First-principles data

| compound | space group | case | method | remark | result | observed |
|---|---|---|---|---|---|---|
| MgZn2S3 | Cmc21 | - | DFT (r2SCAN) | signs depend on the cell's orientation | ionic Pockels tensor component r33^ion 0.00 pm/V; ionic Pockels tensor component r42^ion -0.13 pm/V; ionic Pockels tensor component r23^ion -0.07 pm/V; ionic Pockels tensor component r51^ion -0.05 pm/V; ionic Pockels tensor component r13^ion -0.04 pm/V | - |
| Na2RaS4Si | #121 | - | r2SCAN+D3(BJ) | - | E_f -1.59 eV atom⁻¹ | - |
| As2SSiY4 | #10 | - | DFT (r2SCAN) | - | average Y Bader charge 1.79 e; average Si Bader charge -1.98 e; average As Bader charge -1.83 e; average S Bader charge -1.53 e | - |
| TaNb2TiC4 | P3m1 | - | DFT (r2SCAN) | without LO-TO splitting | highest Γ-point phonon frequency 675 cm-1 | - |
| GaSc4Te | #62 | - | DFT (r2SCAN) | - | E_f -0.73 eV atom⁻¹ | - |
| Ag2Pt3 | #166 | (0001) face, 11.7 Å slab | rev-vdW-DF2 | - | density of states N(E) averaged over approximately EF ± 0.2 eV 0.631 states/eV per atom | - |
| Gd3I3Si | #214 | - | r2SCAN+rVV10 | - | volume per atom 31.8 Å³ per atom | - |
| Ag2BaS2Se2Sn | #5 | valence-band holes | HSE06+SOC | - | maximum PF/τ at room temperature 2.8 ×10¹⁰ W/(m K² s); maximum PF/τ at 600 K 7.7 ×10¹⁰ W/(m K² s); maximum PF/τ at 900 K 14 ×10¹⁰ W/(m K² s) | - |
| TlAcMn2O6 | Imm2 | - | r2SCAN+U | - | magnetization M 0.76 μB/atom | - |
| K4O4Os | #87 | - | DFT (r2SCAN) | - | Curie–Weiss θ -13 K | - |
| MgMnO8V2 | #12 | - | r2SCAN+U | - | bulk elastic modulus 90 GPa | - |
| CrNi9W2 | #164 | - | DFT (r2SCAN) | - | computed bandgap 0.00 eV | - |
| Mo2O8PbSr | #82 | under uniaxial strain of +1.6% in the [001] direction | HSE06+BSE | - | binding energy Eb of the lowest-energy direct exciton 1.124 eV; lowest bright exciton energy 3.707 eV; BSE refractive index at 589 nm 2.260 | - |
| NpP4S12 | #88 | - | hybrid DFT (HSE06) | - | computed bandgap 2.24 eV | - |
| graphite (carbon) | #194 | - | r2SCAN+rVV10 | - | ρ 2.29 g/cm3; energy relative to competing phases 0 meV atom⁻¹; cohesive energy of the solid 7.71 eV atom⁻¹; DOS(EF) 0.00 per eV per atom | density = 2.25 g/cm³ (hexagonal (graphite)), cohesive energy = 710 kJ/mol, or 7.36 eV per atom (graphite, heat of sublimation, spectroscopic and thermochemical data) |
| Pb3Sn2SSe4 | R3m | -3% biaxial strain in the (0001) plane | DFT (r2SCAN) | - | ε⊥ (normal to the (0001) plane) 3.040 % | - |
| NiPd4Zn5 | #123 | - | DFT (r2SCAN) | - | imaginary dielectric function ε2 (interband only) at 0.5 eV 42; imaginary dielectric function ε2 (interband only) at 0.75 eV 21; imaginary dielectric function ε2 (interband only) at 1 eV 13; imaginary dielectric function ε2 (interband only) at 1.25 eV 12; imaginary dielectric function ε2 (interband only) at 1.5 eV 12; imaginary dielectric function ε2 (interband only) at 2 eV 10 | - |
| In2PPd3 | #63 | - | DFT (r2SCAN) | - | imaginary dielectric function ε2 (interband only) at 0.5 eV 64; imaginary dielectric function ε2 (interband only) at 0.75 eV 34; imaginary dielectric function ε2 (interband only) at 1 eV 26; imaginary dielectric function ε2 (interband only) at 1.25 eV 23; imaginary dielectric function ε2 (interband only) at 1.5 eV 20; imaginary dielectric function ε2 (interband only) at 2 eV 18 | - |
| BY3 | #63 | - | DFT (r2SCAN) | the magnetic order is undecided | magnetization M 0.06 μB/atom | - |
| CuMoNi | #107 | - | DFT (PBEsol) | - | frequency of the lowest Γ-point optical mode (negative values denote imaginary frequencies) 165.1 cm-1 | - |
| CrV5 | #65 | (151) face | r2SCAN+rVV10 | - | electron work function 4.38 eV | - |
| Ca6Cl3NP2 | #12 | - | hybrid DFT (HSE06) | - | computed smallest direct band-gap energy Eg,dir 2.69 eV; computed band gap with SOC 2.57 eV | - |
| FLa3O12Se4 | #186 | - | DFT (r2SCAN) | - | average QTAIM atomic volume of La 17.6 Å³; average QTAIM atomic volume of Se 18.3 Å³; average QTAIM atomic volume of O 15.8 Å³; average QTAIM atomic volume of F 13.6 Å³ | - |
| Be2CaP2 | #164 | - | hybrid DFT (HSE06) | - | computed smallest direct band-gap energy Eg,dir 2.18 eV | - |
| Ge2Mn | #140 | - | DFT (r2SCAN) | - | imaginary dielectric function ε2 (interband only) at 3 eV 25; imaginary dielectric function ε2 (interband only) at 5 eV 13 | - |
| MoO2I2 | C2/c | at 2 GPa | rVV10 | - | frequency of the lowest Γ-point optical mode (negative values denote imaginary frequencies) 43.32 cm-1 | - |
| Na2Si2S5 | Cmcm | - | hybrid DFT (HSE06) | - | computed smallest direct band-gap energy Eg,dir 4.53 eV | - |
| BaMg4Si3 | #123 | valence-band holes | HSE06+SOC | - | Seebeck coefficient (1e+18 cm⁻³ doping, 600 K) 44 μV/K; Seebeck coefficient (1e+19 cm⁻³ doping, 600 K) 45 μV/K; Seebeck coefficient (1e+20 cm⁻³ doping, 600 K) 59 μV/K; Seebeck coefficient (1e+21 cm⁻³ doping, 600 K) 81 μV/K | - |
| K2MnVF6 | Fm-3m | - | r2SCAN+U | - | energy above the convex hull 3 meV atom⁻¹; ρ 3.44 g/cm3 | - |
| CoZn | #62 | (210) face | DFT (PBEsol) | - | surface energy σ 1.80 J m⁻² | - |
| Li4Mn3O16P4V | #6 | - | r2SCAN+U | - | bulk elastic modulus 93 GPa | - |
| CrMg6O8V | #123 | - | DFT (r2SCAN) | - | Curie temperature (Tc) 433 K; mean-field estimate of the ordering temperature 963 K; Curie–Weiss θ -82 K; width of the magnon spectrum 262 meV | - |